Calculated properties

Crystal & Symmetry & Case & Functional & Remark & Result \\
\hline
MoIrCo3Ni3 & P-4m2 & - & r²SCAN & doubtful & bulk modulus 224 GPa \\
Cu3Ag & P4/nmm & (001) surface & r²SCAN & - & surface energy 0.97 J/m2 \\
Zr$_{5}$Ge$_{4}$ & P4$_{1}$2$_{1}$2, tetragonal & - & r²SCAN & - & rms displacement along one axis at 298 K (Zr) 0.067 Å; rms displacement along one axis at 298 K (Ge) 0.071 Å \\
ordered GaAs$_{0.25}$P$_{0.75}$ & P$\bar{4}$3m, cubic & absolute temperature 600 K & r²SCAN & - & cubic forces at classical thermal displacements percent of harmonic 22; four phonon percent of heat carrying phonons scattering 17; tunnelling percent of conductivity 1 \\
orthorhombic SiSe$_{2}$ & - & B-for-Si substitution & HSE & - & zero phonon line (electron capture at charge 0) 1.90 eV; relaxation energy (electron capture at charge 0) 0.12 eV; emission peak if radiative (electron capture at charge 0) 1.78 eV; emission width at 300 K (electron capture at charge 0) 0.19 eV \\
TmP$_{5}$ & P2$_{1}$/m, monoclinic & conduction-band electrons & HSE & - & highest power factor over relaxation time (300 K) 4.1 ×10¹⁰ W/(m K² s); highest power factor over relaxation time (600 K) 11 ×10¹⁰ W/(m K² s); highest power factor over relaxation time (900 K) 21 ×10¹⁰ W/(m K² s) \\
Li$_{2}$GeWO$_{6}$ & R3, rhombohedral & - & r²SCAN & - & energy above hull 75 meV/atom; cohesive energy 5.37 eV/atom; density 5.93 g/cm³; formation energy with spin-orbit coupling -2.160 eV/atom \\
NaHgReO4 & Cmcm & - & r2SCAN+rVV10 shifted to the HSE06 gap & - & refractive index at long wavelengths 1.97; electronic permittivity 3.89; refractive index at 589 nm 2.05; birefringence at long wavelengths 0.057; birefringence at 589 nm 0.074; Abbe number 18 \\
Pt$_{2}$CuAg & R3m, rhombohedral & - & r²SCAN & - & energy of formation -0.12 eV/atom \\
Ni$_{2}$ZrSb & P6$_{3}$/mmc, hexagonal & - & r²SCAN & - & rms displacement along one axis at 0 K (Ni) 0.045 Å; rms displacement along one axis at 0 K (Zr) 0.036 Å; rms displacement along one axis at 0 K (Sb) 0.034 Å \\
Zr6IrZn5 & Cmmm & - & r²SCAN & - & states at the Fermi level 0.46 per eV per atom \\
CuRhPt$_{4}$Al$_{6}$ & I4/mmm, tetragonal & - & HISS & - & volume 14.0 Å³/atom \\
Fe & Fm$\bar{3}$m, cubic & - & GGA-PBEsol & doubtful & density of states within about 0.4 eV of the Fermi level 1.629 states/eV per atom \\
Cs$_{2}$KGaF$_{6}$ & Fm$\bar{3}$m, cubic & - & r²SCAN & - & calculated smallest direct gap 7.309 eV \\
SrLaRh & R$\bar{3}$m, rhombohedral & - & r2SCAN+rVV10 & - & resistivity times mean free path along worst axis 37.9 ×10⁻¹⁶ Ω m² \\
YAgIn & P$\bar{6}$m2, hexagonal & - & r²SCAN & - & mean Bader charge (Y) 1.63 e; mean Bader charge (Ag) -0.93 e; mean Bader charge (In) -0.70 e \\
ordered Sr$_{0.25}$Ca$_{0.75}$Po & Pm$\bar{3}$m, cubic & +1.5% (110) biaxial strain & HSE & - & calculated band gap 2.12 eV \\
K$_{3}$BiSe$_{3}$ & P2$_{1}$3, cubic & - & r2SCAN+rVV10 & - & vibrational free energy (50 K) 18 meV/atom; vibrational free energy (100 K) 11 meV/atom; vibrational free energy (200 K) -18 meV/atom; vibrational free energy (298 K) -59 meV/atom; vibrational free energy (600 K) -229 meV/atom; vibrational free energy (1000 K) -515 meV/atom \\
SrAg$_{2}$VS$_{4}$ & I222, orthorhombic & - & r²SCAN & - & elastic constant (C44) 16.2 GPa; elastic constant (C55) 13.7 GPa; elastic constant (C66) 18.6 GPa \\
Cs2H2F & C2/m & - & r²SCAN & - & r2SCAN gap without the coupling 2.69 eV \\
GeS & P2$_{1}$/m, monoclinic & - & r2SCAN + SOC & The undoped crystal's own electrons and holes change the coefficient by 10 μV/K or more up to 10¹⁹ per cm³ at 600 K and up to 10¹⁹ at 900 K, and the second set's often at heavier doping and lower temperature too. Those values hang on the gap, and on giving electrons and holes the same relaxation time. r2SCAN usually makes a gap too narrow. HSE06 gives these bands a gap of 0.47 eV & undoped conductivity over relaxation time (third, 300 K) 0.0046 ×10¹⁸ per Ω m s; undoped conductivity over relaxation time (third, 600 K) 0.11 ×10¹⁸ per Ω m s; undoped conductivity over relaxation time (third, 900 K) 0.40 ×10¹⁸ per Ω m s \\
Ga3BO6 & Pnma & interstitial H & r2SCAN, against HSE06's band edges & - & defect's donor level, below the conduction-band bottom 0.06 eV; defect's acceptor level, above the valence-band top 4.86 eV; defect's deepest level, from the nearer band edge 0.06 eV; formation energy of interstitial H⁺ at the valence-band top, from H2 gas -2.56 eV \\
Ba$_{2}$SrMoO$_{6}$ & P2$_{1}$/c, monoclinic & - & r²SCAN & - & shear modulus 37.3 GPa; Young's modulus 101 GPa; Poisson ratio 0.35; density 5.83 g/cm³; hydrostatic bulk modulus 111 GPa; universal anisotropy index 0.85 \\
MgCl$_{2}$/ZrNI heterobilayer & - & - & HSE06 with r2SCAN's spin-orbit shift & - & calculated lower sheet's gap 1.17 eV; calculated upper sheet's gap 7.44 eV \\
Pr$_{4}$O$_{4}$Se$_{3}$ & Amm2, orthorhombic & absolute temperature 600 K & r²SCAN & - & median free path (heat carriers) 9.6 nm; median speed (heat carriers) 2.2 km/s; median lifetime (heat carriers) 4.7 ps \\
MgZrIrPd & F$\bar{4}$3m, cubic & - & r²SCAN & - & electrons per atom (filled shells, Zr 4d) 3.0; band centre from the Fermi level (filled shells, Zr 4d) -3.08 eV; electrons per atom (filled shells, Ir 5d) 8.2; band centre from the Fermi level (filled shells, Ir 5d) -2.84 eV; electrons per atom (filled shells, Pd 4d) 9.3; band centre from the Fermi level (filled shells, Pd 4d) -3.74 eV \\
CaBiAuSe$_{3}$ & P2$_{1}$/m, monoclinic & - & r2SCAN+rVV10 & - & interband ε2 (0.5 eV) 34; interband ε2 (0.75 eV) 7.8; interband ε2 (1 eV) 4.2; interband ε2 (1.25 eV) 3.8; interband ε2 (1.5 eV) 3.9; interband ε2 (2 eV) 5.7 \\
MgRuGe & I4mm, tetragonal & - & r²SCAN & - & unscreened plasma energy of free electrons 1.56 eV; least unscreened plasma energy over polarisations 1.43 eV; lowest plasmon 18.15 eV; interband onset 0.95 eV; sunlight absorbed by an opaque piece 51 %; daylight through a 10 nm film 20 % \\
1L Bi$_{2}$Se$_{3}$/ZrSiSe interface & - & - & r2SCAN+rVV10 with HSE06 band edges & this method failed a lab check: a barrier's change between two contacts, against spectra & hole barrier 1.35 eV \\
Ba2SnAsP & P21/m & - & r2SCAN+rVV10 & - & mean electron mass 0.50 m_e \\
LiCuCdSiSe$_{2}$S$_{2}$ & Pc, monoclinic & S vacancy & the study of a defect in HSE06 (with r2SCAN+rVV10's lattice and size correction) & - & defect's donor level by HSE06, below the conduction-band bottom 1.81 eV; defect's acceptor level by HSE06, above the valence-band top 1.97 eV; distance of the anion vacancy's deepest level from a band edge, by HSE06 0.59 eV \\
film of cubic Cu(110) on orthorhombic MgNb$_{2}$O$_{6}$(010) & - & - & r2SCAN+rVV10 & this method failed a lab check: work of separation & work of separation 1.11 J/m² \\